indium telluride In2Te (space group P-3m1, #164); the RPA on the volume (on r²SCAN's orbitals); RPA atomic volume: 30.17 A^3/atom
Ca3MoO6 (space group R-3); the RPA on the volume (on r²SCAN's orbitals); RPA atomic volume: 13.84 A^3/atom